Calculated properties

Crystal, Space group, Functional, Δn at 589 nm (for hν < direct E_g), sub-direct-gap refractive index n(589 nm)
barium hexaselenodiphosphate(IV), P2_1/c, "r2SCAN with independent particles and HSE06's gap, at 589 nm", 0.137, 2.52